First-principles data

Crystal & Space group & Case & Theory & Remark & Result \\
\hline
HgVBr₃ & P1̄ & - & r2SCAN+U+rVV10 & - & net moment 0.40 μB per atom \\
Na₃SiSe₄ & P2₁/c & substitutional P impurity at the Se site, Wyckoff 4e, x = 0.48, y = 0.15, z = 0.22 & r2SCAN+rVV10 with HSE06 band edges & - & unpaired electrons (charge +1) 0.00; unpaired electrons (charge 0) 1; unpaired electrons (charge -1) 0.00 \\
AlAsSb (Sb content 93.75%)/InGaAs (In content 87.5%) heterojunction on GaSb(110) & - & - & HSE06+SOC & - & electron barrier from the first layer into the second -1.453 eV; hole barrier from the first layer into the second 0.149 eV; computed first layer's gap 1.481 eV; computed second layer's gap 0.177 eV \\
SrAu₂SiTe₄ & I222 & (001) facet, 2 Te termination above SrAu₂Si, from the bulk band edges & r2SCAN+rVV10 & - & surface electron affinity 4.75 eV \\
GaSiO₂N & C2/m & - & r²SCAN & - & net moment 0.00 μB per atom \\
CuF3 & C2/m & -0.8% biaxial strain in the (001) plane & r2SCAN+D3(BJ) & - & longest distance from Cu to its first shell of neighbours 1.892 Å; strain normal to the (001) plane 0.513 % \\
Chevrel-phase DyMo₆Se₈ & - & - & r²SCAN & - & nearest neighbours (Mo–Se) 2.52 Å; nearest neighbours (Dy–Se) 2.80 Å \\
Li₂CeNpF₈ & I4̄ & - & r2SCAN+U & - & sizes of spin moments (with spin-orbit coupling, Ce) 0.94 μB; sizes of spin moments (with spin-orbit coupling, Np) 3.36 μB \\
BiInS₃ & Ama2 & - & r2SCAN+rVV10 & without LO-TO splitting & top optical phonon 298 cm⁻¹ \\
Sc₇Ir₂Te₂ & Imm2 & - & r²SCAN & - & interband ε2 (0.5 eV) 46; interband ε2 (0.75 eV) 36; interband ε2 (1 eV) 32; interband ε2 (1.25 eV) 25; interband ε2 (1.5 eV) 18; interband ε2 (2 eV) 12 \\
Pd₂Cu₂Au & C2/m & - & r²SCAN & - & plasma frequency 5.36 eV; rms Fermi velocity 7.17 ×10⁵ m/s; resistivity times mean free path 13.2 ×10⁻¹⁶ Ω m²; lowest plasma frequency 5.07 eV; highest plasma frequency 5.82 eV; resistivity times mean free path along best axis 12.0 ×10⁻¹⁶ Ω m² \\
ZnAlON & Pca21 & - & r²SCAN & - & electronic permittivity by r2SCAN 4.11 \\
YPtGa & Pnma & - & r²SCAN & - & rms displacement along one axis at 298 K (Y) 0.086 Å; rms displacement along one axis at 298 K (Pt) 0.085 Å; rms displacement along one axis at 298 K (Ga) 0.090 Å \\
KGaSb₄ & Pnma & - & HSE06 & - & computed least direct gap 0.76 eV \\
Hf₂TlC MAX phase & - & - & r²SCAN & - & percent change of axes for 1 percent of volume (a) 0.31; percent change of axes for 1 percent of volume (c) 0.38 \\
MgTaRhIr & F4̄3m & - & r²SCAN & - & colour CIELAB (L*) 72; colour CIELAB (a*) 6; colour CIELAB (b*) 3; colour CIELAB (C*) 7 \\